DFT results

- SrZrN2 (R-3m): AMSET without the carriers' screening of phonons (r2SCAN's bands fitted to HSE06's, with spin-orbit coupling) POP share of the total hole scattering rate at 600 K (pure crystal) 98 %, ratio of the maximum p-type power factor along the best axis to the worst-axis power factor at the same carrier concentration (AMSET, 600 K) 1.2, maximum p-type power factor along the best axis at 600 K from AMSET 8.7 μW/(cm K²), AMSET electrical conductivity at 600 K for a hole concentration of 10¹⁹ cm⁻³ 28 S/cm, μ_p from AMSET at 600 K and 10¹⁹ holes/cm³ 18 cm²/Vs
- PtS2 (platinum disulfide) (P-3m1), temperature: 600, bands: hse06, carriers: holes, doping: 19: AMSET without the carriers' screening of phonons (r2SCAN's bands fitted to HSE06's, with spin-orbit coupling) POP share of the total hole scattering rate at 600 K (pure crystal) 49 %, inverse hole lifetime due to polar phonons in the impurity-free crystal at 600 K 13.5 per ps, p-type Seebeck coefficient S (10¹⁹ cm⁻³, 600 K, AMSET) 324 uV/K
- Mg2HgCdSe4 (I-42m): AMSET without the carriers' screening of phonons (r2SCAN's bands fitted to HSE06's, with spin-orbit coupling) POP share of the total hole scattering rate at 600 K (pure crystal) 96 %, ratio of the maximum p-type power factor along the best axis to the worst-axis power factor at the same carrier concentration (AMSET, 600 K) 1.5, maximum p-type power factor along the best axis at 600 K from AMSET 7.9 μW/(cm K²), AMSET electrical conductivity at 600 K for a hole concentration of 10¹⁹ cm⁻³ 8 S/cm, μ_p from AMSET at 600 K and 10¹⁹ holes/cm³ 5 cm²/Vs